First-principles data

r²SCAN with spin–orbit coupling gives PbTe2 in Pa-3, #205 (remark: The undoped crystal's own electrons and holes change the coefficient by 10 μV/K or more up to 10¹⁹ per cm³ at 300 K, up to 10¹⁹ at 600 K and up to 10²⁰ at 900 K, and the second set's often at heavier doping and lower temperature too. Those values hang on the gap, and on giving electrons and holes the same relaxation time. r2SCAN can close a real gap. HSE06 gives these bands no gap) a 300 K intrinsic carrier concentration of 3.6e+18 per cm³, a 600 K intrinsic carrier concentration of 2e+19 per cm³ and a 900 K intrinsic carrier concentration of 5.1e+19 per cm³.
HSE06 with spin–orbit coupling predicts that GeS in P21/m has a 300 K intrinsic carrier concentration of 5.9e+14 per cm³, a 600 K intrinsic carrier concentration of 1.7e+17 per cm³ and a 900 K intrinsic carrier concentration of 1.5e+18 per cm³.
r²SCAN with spin–orbit coupling gives NaCuSe in P4/nmm, #129 (remark: The undoped crystal's own electrons and holes change the coefficient by 10 μV/K or more up to 10¹⁸ per cm³ at 600 K and up to 10¹⁹ at 900 K, and the second set's often at heavier doping and lower temperature too. Those values, of which some even have their sign reversed, hang on the gap, and on giving electrons and holes the same relaxation time. r2SCAN usually makes a gap too narrow. HSE06 gives these bands a gap of 1.16 eV) a 300 K intrinsic carrier concentration of 2.2e+14 per cm³, a 600 K intrinsic carrier concentration of 1.4e+17 per cm³ and a 900 K intrinsic carrier concentration of 1.7e+18 per cm³.
r²SCAN with spin–orbit coupling gives CuScAs2O7 in C2 (remark: The undoped crystal's own electrons and holes change the coefficient by 10 μV/K or more up to 10¹⁹ per cm³ at 600 K and up to 10²⁰ at 900 K, and the second set's often at heavier doping and lower temperature too. Those values, of which some even have their sign reversed, hang on the gap, and on giving electrons and holes the same relaxation time. r2SCAN usually makes a gap too narrow. HSE06 gives these bands a gap of 2.11 eV; The holes are so heavy that they may hop rather than move in bands, which the calculation assumes) a 600 K intrinsic carrier concentration of 1e+18 per cm³ and a 900 K intrinsic carrier concentration of 1.1e+19 per cm³.
HSE06 with spin–orbit coupling gives Ag6GeO4(SO4) in I4_1/amd, #141 a 600 K intrinsic carrier concentration of 3.2e+16 per cm³ and a 900 K intrinsic carrier concentration of 8.1e+17 per cm³.
r²SCAN with spin–orbit coupling gives Ba4VN4 in P-1 (remark: The undoped crystal's own electrons and holes change the coefficient by 10 μV/K or more up to 10¹⁹ per cm³ at 300 K, up to 10²⁰ at 600 K and up to 10²⁰ at 900 K, and the second set's often at heavier doping and lower temperature too. Those values, of which some even have their sign reversed, hang on the gap, and on giving electrons and holes the same relaxation time. r2SCAN usually makes a gap too narrow. HSE06 gives these bands a gap of 0.36 eV) a 300 K intrinsic carrier concentration of 2.6e+18 per cm³, a 600 K intrinsic carrier concentration of 4.1e+19 per cm³ and a 900 K intrinsic carrier concentration of 1.4e+20 per cm³.
HSE06 with spin–orbit coupling predicts that Cu2MgSnSe4 in P-42m, #111 has a 300 K intrinsic carrier concentration of 3.4e+15 per cm³, a 600 K intrinsic carrier concentration of 5.2e+17 per cm³ and a 900 K intrinsic carrier concentration of 3.9e+18 per cm³.
HSE06 with spin–orbit coupling gives KMo3S3 in P6_3/m, #176 a 300 K intrinsic carrier concentration of 4e+19 per cm³, a 600 K intrinsic carrier concentration of 6e+19 per cm³ and a 900 K intrinsic carrier concentration of 8.2e+19 per cm³.